Q: What does DFT (LDA) give for Sc2CAs (P63/mmc)?
A: The cell volume (Z = 2) is 123.6 Å³ and the volume per atom is 15.45 Å³.

Task: estimate the DFT-HSE06 result for ZrAu2 intermetallic (I4/mmm).
Answer: unit-cell volume 112.0 Å³, number of formula units Z 2 and volume per atom 18.66 Å³

Task: estimate the SCAN+rVV10 result for BaRh2Sn intermetallic (R-3m).
Answer: volume of the conventional unit cell (hexagonal axes, Z = 3) 298.6 Å³

Q: What does DFT (LDA) give for Li5HF4 (R-3m)?
A: The cell volume V (hexagonal axes) is 229.2 Å³ and the number of formula units Z is 3.

Task: estimate the DFT-r2SCAN result for bismuth vanadate (Cmmm).
Answer: unit-cell volume 153.4 Å³, number of formula units Z 2 and volume per atom 12.78 Å³

Task: estimate the MACE-MPA-0 (machine-learned potential) result for CdSiN2 (P-6m2).
Answer: unit cell volume (Z = 1) 54.61 Å³ and volume per atom 13.65 Å³

Task: estimate the DFT-PBEsol result for the magnesium zinc telluride MgZnTe2 (P3m1).
Answer: conventional cell volume 121.9 Å³, number of formula units Z 1 and volume per atom 30.48 Å³

Q: What does DFT-r2SCAN give for the francium lithium lead oxide FrLiPbO3 (P21/m)?
A: The cell volume V is 211.1 Å³, the number of formula units Z is 2 and the volume per atom is 17.59 Å³.

Task: estimate the PET-OMAD-S (machine-learned potential) result for Y2Sc3 intermetallic (I4/mmm).
Answer: cell volume 263.3 Å³ and number of formula units Z 2

Task: estimate the PET-OMAD-S (machine-learned potential) result for the magnesium aluminum selenide MgAl2Se4 (I-42m).
Answer: unit-cell volume 344.8 Å³, number of atoms in the cell 14 and volume per atom 24.63 Å³

Task: estimate the r2SCAN+rVV10 result for NiAs-type lanthanum monoiodide.
Answer: unit cell volume (Z = 2) 131.2 Å³

Q: What does PBEsol+D3 give for GeCl2Br2 (C2/c)?
A: The conventional cell volume (20 atoms) is 565.7 Å³.